At the DFT-PBEsol level, CuRu<sub>2</sub>Y<sub>3</sub> (#123) (remark: doubtful) shows a Drude plasma energy (in the basal plane) of 4.129 eV.